Q: What does PBEsol give for AgAlTe2 (I-42d) (temperature: 300)?
A: The κ_lat,c (300 K, BTE, PBEsol) is 2.04 W/(m·K).